Simulation summary

MoIr2Co (Ama2, orthorhombic)
functional: PBEsol+DMFT
electronic heat capacity coefficient γ: 11.180 mJ/(mol K²)

TaTiCo6 (Pmm2, orthorhombic), +2% biaxial strain parallel to (001)
functional: PBEsol+DMFT
electronic heat capacity coefficient γ: 39.688 mJ/(mol K²)

NiGeP3 (Cc), (010) surface, 10.6 Å film
functional: PBEsol+DMFT
electronic heat capacity coefficient γ: 3.320 mJ/(mol K²)

NbIr2 (I4/mmm, tetragonal)
functional: PBEsol+DMFT
electronic heat capacity coefficient γ: 9.903 mJ/(mol K²)

HoPd2Si2 (I4/mmm, tetragonal), (100)-oriented surface, thickness t = 4.1 Å
functional: PBEsol+DMFT
electronic heat capacity coefficient γ: 8.115 mJ/(mol K²)

NbSi3C4 (R3m, rhombohedral)
functional: PBEsol+DMFT
electronic heat capacity coefficient γ: 9.152 mJ/(mol K²)

Y2Ni4AlSi3 (P-4m2, tetragonal), +1.6% biaxial strain parallel to (001), zero out-of-plane strain
functional: PBEsol+DMFT
electronic heat capacity coefficient γ: 14.58 mJ/(mol K²)

B11 TiCu, -3% biaxial strain parallel to (110)
functional: PBEsol+DMFT
electronic heat capacity coefficient γ: 3.050 mJ/(mol K²)
expt.: unstrained Cu0.5Ti0.5 (alloy, amorphous): Sommerfeld coefficient = 4.24 mJ/(mol K²) (melt-spun ribbon, pulse calorimetry)

TaNbCrFe (P4mm, tetragonal), (110)-oriented surface, thickness t = 4.3 Å
functional: PBEsol+DMFT
electronic heat capacity coefficient γ: 33.168 mJ/(mol K²)

MgScNi (I4mm)
functional: PBEsol+DMFT
electronic heat capacity coefficient γ: 4.599 mJ/(mol K²)

DyCo2Si2 (I4/mmm, tetragonal), (100)-oriented surface, thickness t = 3.8 Å
functional: PBEsol+DMFT
electronic heat capacity coefficient γ: 18.340 mJ/(mol K²)

TaNb2Ge6 (C222), (001) surface, 6.7 Å film
functional: PBEsol+DMFT
electronic heat capacity coefficient γ: 24.147 mJ/(mol K²)

SrNi2Al3 (P6/mmm, hexagonal)
functional: PBEsol+DMFT
electronic heat capacity coefficient γ: 12.606 mJ/(mol K²)

Nb5Cr4Fe (P4/mmm, tetragonal), (110)-oriented surface, thickness t = 4.3 Å
functional: PBEsol+DMFT
electronic heat capacity coefficient γ: 122.7 mJ/(mol K²)

Ni4Cu3 (I4/mmm, tetragonal), +1.5% biaxial strain parallel to (001)
functional: PBEsol+DMFT
electronic heat capacity coefficient γ: 65.835 mJ/(mol K²)

TiSe (titanium monoselenide) (P-6m2, hexagonal)
functional: PBEsol+DMFT
electronic heat capacity coefficient γ: 0.954 mJ/(mol K²)

Ni3AgAu2In6 (R-3)
functional: PBEsol+DMFT
electronic heat capacity coefficient γ: 15.22 mJ/(mol K²)

ZrScRh10 (C2/m, monoclinic)
functional: PBEsol+DMFT
electronic heat capacity coefficient γ: 41.66 mJ/(mol K²)

Ir2CoAl4 (R-3m, rhombohedral)
functional: PBEsol+DMFT
electronic heat capacity coefficient γ: 11.564 mJ/(mol K²)

Nb3Ge2 (P4/mbm, tetragonal), (100)-oriented surface, thickness t = 3.4 Å
functional: PBEsol+DMFT
electronic heat capacity coefficient γ: 16.595 mJ/(mol K²)

V3RuNi3Si5 (R3m)
functional: PBEsol+DMFT
electronic heat capacity coefficient γ: 26.63 mJ/(mol K²)

CaMnRhP2 (I-4m2, tetragonal)
functional: PBEsol+DMFT
electronic heat capacity coefficient γ: 6.580 mJ/(mol K²)

RuNi2Pt2Pd (P4/mmm, tetragonal), +2% biaxial strain parallel to (001)
functional: PBEsol+DMFT
electronic heat capacity coefficient γ: 35.436 mJ/(mol K²)

MoCo5 (P-62m, hexagonal), (10-10)-oriented surface, thickness t = 7.5 Å
functional: PBEsol+DMFT
electronic heat capacity coefficient γ: 103.98 mJ/(mol K²)